| crystal | space group | system | theory | remark | result |
|---|---|---|---|---|---|
| CsKZrS3 | C2/c | Zr monovacancy | HSE06 | further charges may be stable | ε(+2/0) − Ev 1.30 eV; Ec − ε(+2/0) 1.70 eV; ε(0/-2) − Ev 2.05 eV; Ec − ε(0/-2) 0.95 eV |
| LaGdCu2O2S2 | P4mm | - | r²SCAN | - | separation of the two highest valence bands in the VBM spin channel 0.00 eV |